Calculated properties

Al$_{3}$PAs$_{2}$ (space group I-4m2, no. 119) | PBEsol on HSE06 bands + spin-orbit coupling | basal-plane hole mobility at 300 K: 191.4 cm2/V·s | hole mobility μ$_{h}$ along [001] at 300 K: 168.1 cm2/V·s | hole mobility at 300 K averaged over directions in the strained plane: 191.4 cm2/V·s | hole drift mobility perpendicular to the plane of strain (T = 300 K): 168.1 cm2/V·s